Simulation summary

formula	symmetry	theory	result
Li3Ba3Sm2ScO9	C2/c	r2SCAN+rVV10	cell volume V (Z = 4) 1038 Å³
Ti4MoC2N3	R3m	DFT-LDA	unit cell volume (hexagonal axes, 30 atoms) 284.3 Å³
WTi2ReS8	P-6m2	PBE+D3(BJ)	cell volume (Z = 1) 211.8 Å³
La12PdAuIn4	P-62m	r2SCAN+rVV10	cell volume (18 atoms) 564.2 Å³
BaMgZn2	R3m	DFT-LDA	unit-cell volume (hexagonal axes) 302.1 Å³; number of formula units Z 3
AuIn2	Fm-3m	PET-OMat-S (machine-learned potential)	conventional cell volume (12 atoms) 293.6 Å³; volume per atom 24.47 Å³
GeZnSSe	P-6m2	DFT-LDA	unit cell volume (8 atoms) 197.0 Å³
Rb2CoFeS4	Fddd	r2SCAN+rVV10	unit-cell volume 1634 Å³; number of atoms in the cell 64
RbNi4Sn5	P-6m2	GGA-PBE	unit cell volume 222.7 Å³; number of formula units Z 1; volume per atom 22.27 Å³
TlCr2V3S8	Cm	r²SCAN	volume of the unit cell (28 atoms) 514.1 Å³; volume per atom 18.36 Å³
AgGaTe2	I-42d	GGA-PBEsol	unit-cell volume 477.1 Å³; number of formula units Z 4
Mn2Rh4Se3S5	Pm	r²SCAN	unit-cell volume 254.1 Å³; number of atoms in the cell 14